Computed values

DFT (r2SCAN) run on orthorhombic Fe2CoAl [Immm] finished: total spin moment per formula unit = 6.43 μB
r²SCAN+rVV10 run on cubic KHgSbSe3 [P213] finished: total spin moment per formula unit = 0.00 μB
r²SCAN+rVV10 run on orthorhombic Au2GeSe2S [Cmc21] finished: total spin moment per formula unit = 0.00 μB
DFT-PBE run on orthorhombic Hf3Rh2Si3 [Cmcm] finished: total spin moment per formula unit = 0.00 μB
r²SCAN+U run on monoclinic Cs3K2Co2F12 [Pm] (remark: the magnetic order is undecided) finished: total spin moment per formula unit = 1.00 μB
PBE+U run on tetragonal MgMnO2 [I41/amd] finished: total spin moment per formula unit = 0.00 μB
r²SCAN+U run on FeGeO3 [P2/m] finished: total spin moment per formula unit = 0.00 μB
HISS run on MnAu2Ga [Fm-3m] (remark: another spin order may be lower) finished: total spin moment per formula unit = 4.55 μB
DFT (r2SCAN) run on Ag3O [R-3] finished: total spin moment per formula unit = 0.00 μB
DFT (r2SCAN) run on Cr3Ir2Au2 [P2/m] finished: total spin moment per formula unit = 0.00 μB
DFT (r2SCAN) run on MnCoGe [P63/mmc] finished: total spin moment per formula unit = 4.35 μB
DFT (r2SCAN) run on cubic KCa2Tl [Fm-3m] finished: total spin moment per formula unit = 0.00 μB